Calculated properties

| crystal | space group | system | theory | result |
|---|---|---|---|---|
| Ta<sub>x</sub>Nb<sub>1−x</sub>Si<sub>2</sub> (x = 0.722) | No. 180 | random-alloy phase | r2SCAN meta-GGA | energy of mixing -0.8 meV per atom; alloy interaction parameter -0.012 eV per shared site; density ρ 8.15 g/cm3; volume in excess of the Vegard's law prediction 0.0 % |
| tetragonal CuPd<sub>3</sub>Sr<sub>2</sub>Ge<sub>4</sub> | No. 115 | - | r2SCAN meta-GGA | high-energy cut-off of the phonon spectrum 25 meV |